Compound	Symmetry	Method	Result
BaAl3Br12	R3c	r²SCAN+rVV10	unit-cell volume (hexagonal axes, Z = 6) 3845 Å³; volume per atom 40.05 Å³
zinc-blende gallium(III) phosphide	-	PBE	unit-cell volume 166.9 Å³; number of formula units Z 4
Al2Cu3RhTi2	P3m1	r2SCAN	unit-cell volume 114.1 Å³; number of atoms in the cell 8; volume per atom 14.26 Å³
AlCuPt2	P4/mmm	PBEsol	unit-cell volume 54.60 Å³; number of atoms in the cell 4